Computed values

Q: What does DFT-r2SCAN give for ZnCu2B2O6 (space group P2_1/c)?
A: The total magnetic moment per atom is 0.00 Bohr magnetons per atom.

Q: What does r2SCAN+rVV10 give for KLiAgSbS<sub>4</sub> (space group I-4)?
A: The calculated density is 3.49 g cm⁻³, the decomposition energy (negative if stable) is 5 meV atom⁻¹ and the cohesive energy E<sub>c</sub> is 3.36 eV per atom.

Task: estimate the DFT-r2SCAN result for Mn<sub>3</sub>Pt<sub>12</sub>Ag (space group P4/mmm).
Answer: absolute local spin moment on Mn including SOC 4.05 μB

Q: What does DFT-r2SCAN give for V2RuIrRh8 (space group C2/m)?
A: The average volume per atom is 13.6 Å^3/atom.

Q: What does r2SCAN+rVV10 give for melt-quenched amorphous SiO<sub>2</sub>-La<sub>2</sub>O<sub>3</sub>-HfO<sub>2</sub> (32.9 mol% HfO<sub>2</sub> and 22 mol% La<sub>2</sub>O<sub>3</sub>, balance SiO<sub>2</sub>) (remark: a learned potential made the glass)?
A: The Cahill-Pohl minimum thermal conductivity at 300 K is 0.82 W/m-K, the Cahill-Pohl minimum thermal conductivity at high temperature is 0.90 W/m-K, the longitudinal sound velocity v<sub>l</sub> is 4.60 km/s and the S-wave velocity is 2.40 km/s.

Task: estimate the SevenNet-l3i5+D3(BJ) (machine-learned potential) result for AgGa<sub>4</sub>AlS<sub>8</sub> (space group P-42m).
Answer: C<sub>44</sub> 22.55 GPa, VRH Poisson's ratio 0.283, longitudinal wave velocity of the polycrystalline aggregate 4.319 km/s, speed of sound (shear waves, polycrystal) 2.374 km/s and θ<sub>D</sub>^el 285.5 K

Q: What does DFT-r2SCAN give for PdPtS<sub>2</sub> (space group Pmna) (at 600 K)?
A: The κ<sub>ph</sub> is 17 W/m-K, the phonon thermal conductivity of the isotopically pure crystal is 18 W/m-K, the lattice thermal conductivity κ<sub>L</sub> for 100 nm grains is 9.9 W/m-K, the lattice thermal diffusivity is 8.2 mm²/s, the C<sub>V</sub> is 2.13 MJ/(m³ K) and the heat-capacity-weighted relative anharmonic linewidth (% of phonon frequency) is 0.74.

Task: estimate the r2SCAN with HSE06 band edges result for the V<sub>In</sub> defect in Cu<sub>2</sub>HgIn<sub>2</sub>S<sub>5</sub> (space group Cm) (site 2a at 0.79 0 0.81) (remark: further charges may be stable).
Answer: N<sub>unpaired</sub> (q = -1) 0.00, N<sub>unpaired</sub> (q = -2) 1 and N<sub>unpaired</sub> (q = -3) 0.00

Q: What does DFT-r2SCAN give for Sc3Ir2Pd (space group P4/mmm)?
A: The resistivity × MFP, worst axis is 26.5 ×10⁻¹⁶ Ω m².

Q: What does DFT-r2SCAN give for LaMgPt<sub>2</sub>Ge<sub>2</sub> (space group P-3m1)?
A: The interband contribution to ε<sub>2</sub> at 3 eV is 9.2 and the interband contribution to ε<sub>2</sub> at 5 eV is 9.1.

Q: What does DFT-r2SCAN give for PdAu6 (space group R-3m)?
A: The V<sub>zz</sub>(Pd) is -0.51 ×10²¹ V/m², the EFG asymmetry (Pd) is 0.00, the Pd quadrupolar coupling constant C<sub>Q</sub> (absolute value) is 8.17 MHz and the frequency of the uppermost Pd NQR line is 2.45 MHz.

Task: estimate the DFT-PBEsol result for ZrSb2O6F2 (space group P-3m1) (remark: doubtful: it includes the strain energy of another functional's geometry).
Answer: ΔE<sub>f</sub> -1.89 eV per atom